| Crystal | Space group | Case | Functional | Result |
|---|---|---|---|---|
| K3SeO4F | P-43m | constrained to the K3TeO4F lattice | HSE | average nearest-neighbor distance 2.183 Å; average distance from the Se site to its 4 nearest neighbors 1.649 Å |
| orthorhombic Au2O3(110)/SiO2(100) [P43212] | - | - | r2SCAN+rVV10 | minimum distance across the interface d_min 1.61 Å; interface dipole -3.04 eV |
| RbKCd2As2 (rubidium potassium cadmium arsenide) | P4mm | - | r²SCAN | lowest ω_opt(Γ) (< 0 if imaginary) 63.61 cm-1; lattice thermal conductivity (κ_xx + κ_yy + κ_zz)/3 at 300 K 1.684 W m-1 K-1; κ_ph(300 K) perpendicular to the c axis 2.111 W m-1 K-1; lattice contribution to the c-axis thermal conductivity at 300 K 0.831 W m-1 K-1; mean κ_lat of the monoisotopic crystal at T = 300 K 1.690 W m-1 K-1 |
| riotintoite (Al(SO4)(OH)·3H2O) | - | - | r2SCAN+rVV10 | formation energy -1.55 eV/atom |
| Al2WO6 | P-31m | - | r²SCAN | elastic stiffness C11 488 GPa; elastic stiffness C12 148 GPa; elastic stiffness C13 174 GPa; elastic stiffness C33 462 GPa; elastic stiffness C44 233 GPa; elastic stiffness C15 -28.2 GPa |
| manganese metasilicate clinopyroxene | - | - | HSE | max abs(m) in Mn atomic spheres 4.24 μB |
| lanthanum chromium borate (LaCr3(BO3)4) | R32 | - | r2SCAN+U | elastic stiffness C11 362 GPa; elastic stiffness C12 175 GPa; elastic stiffness C13 119 GPa; elastic stiffness C33 209 GPa; elastic stiffness C44 67.9 GPa; elastic stiffness C14 39.8 GPa |
| AgIn5S8 | P-42m | - | r2SCAN+rVV10 | centroid of the occupied S 3p PDOS (E_VBM = 0) -2.83 eV |